melilite-type Sr2MnGe2OS6 (spins alternating (100) planes) was studied in LDA+U, where its net magnetization equals 0.0 μB per atom.

CoNi5Al6 [Cmmm, no. 65] was studied in r2SCAN, where its net magnetization equals 0.0 μB per atom.

Within r2SCAN, KNa2NpF6 [R3, no. 146] is found to have a net magnetization of 0.4 μB per atom.

K2Np2O7 [Imma, no. 74] was studied in r2SCAN+U, where its net magnetization equals 0.0 μB per atom.

Within r2SCAN, VRh4Zn2Ge [P4/mmm, no. 123] is found to have a net magnetization of 0.0 μB per atom.

Within r2SCAN+U, Sr2NiSbO6 [I4/m, no. 87] is found to have a net magnetization of 0.1 μB per atom.

Within r2SCAN, Fe3CoPt2 [P4/mmm, no. 123] is found to have a net magnetization of 2.0 μB per atom.

Th7Rh3 [P63mc, no. 186] was studied in vdW-DF2, where its net magnetization equals 0.0 μB per atom.

Within LDA+U, iron oxybromide (FeOBr) [P2/c, no. 13] is found to have a net magnetization of 0.0 μB per atom.

Within HSE06, La2GeH2 [P-3m1, no. 164] is found to have a net magnetization of 0.0 μB per atom.

Within PBEsol, RuTi2O6 [P312, no. 149] (on the lattice of TaTi2O6) is found to have a net magnetization of 0.2 μB per atom.

Nd2Mo3O12 [Pbcn] was studied in r2SCAN (remark: 4f moments left out), where its net magnetization equals 0.0 μB per atom.

Sr2NiPd2 [Immm, no. 71] was studied in r2SCAN, where its net magnetization equals 0.0 μB per atom.

SrNiF4 [Cmc21] was studied in r2SCAN+U, where its net magnetization equals 0.0 μB per atom.

Within PBEsol, LuBiCl6 [R3, no. 146] is found to have a net magnetization of 0.0 μB per atom.

Mn2FeCoC4 [I-4, no. 82] (-3.6% uniaxial strain along [001]) was studied in LDA, where its net magnetization equals 0.1 μB per atom.